| Formula | Space group | Theory | Remark | Magnetic moment [μB/formula unit] |
|---|---|---|---|---|
| TiNi6Cd | P4/mmm, #123 | r²SCAN+rVV10 | another spin order may be lower | 1.35 |